Ho5NiPb3 (space group P63/mcm), wavelength: 300, thickness: 10 by DFT (PBEsol) → CIE 1976 colour parameter b* -3, CIE 1976 a,b chroma 4, fraction of incident solar radiation absorbed by a flat surface 47 %, visible light transmittance of a film 10 nm thick 26 %, width of the hyperbolic energy window 0.00 eV, polarization contrast in reflectance at 300 nm 4 points
HgIn (space group No. 221), wavelength: 633, thickness: 10 by DFT (PBEsol) → CIE 1976 colour parameter b* -1, CIE 1976 a,b chroma 1, fraction of incident solar radiation absorbed by a flat surface 15 %, visible light transmittance of a film 10 nm thick 16 %, width of the hyperbolic energy window 0.00 eV, polarization contrast in reflectance at 633 nm 0 points